Calculated properties

Q: What does r2SCAN give for V₃Co₄Ga [P4/mmm, tetragonal]?
A: The absorption cross section per particle volume (C_abs/V) for a small sphere immersed in water, 400 to 700 nm is 7.4 μm²/μm³ and the absorption cross section per particle volume (C_abs/V) for a small sphere immersed in water, 700 to 1350 nm is 2.7 μm²/μm³.

Task: estimate the r2SCAN result for Co₂AuZn₃ [Cmmm, orthorhombic].
Answer: absorption cross section per particle volume (C_abs/V) for a small sphere immersed in water, 400 to 700 nm 15 μm²/μm³ and absorption cross section per particle volume (C_abs/V) for a small sphere immersed in water, 700 to 1350 nm 6.9 μm²/μm³

Q: What does r2SCAN give for NbCu3 [Pmmn]?
A: The absorption cross section per particle volume (C_abs/V) for a small sphere immersed in water, 400 to 700 nm is 14 μm²/μm³ and the absorption cross section per particle volume (C_abs/V) for a small sphere immersed in water, 700 to 1350 nm is 4.4 μm²/μm³.

Task: estimate the r2SCAN+rVV10 result for SnGe₄Te₅ [Immm, orthorhombic].
Answer: absorption cross section per particle volume (C_abs/V) for a small sphere immersed in water, 400 to 700 nm 5.9 μm²/μm³ and absorption cross section per particle volume (C_abs/V) for a small sphere immersed in water, 700 to 1350 nm 1.1 μm²/μm³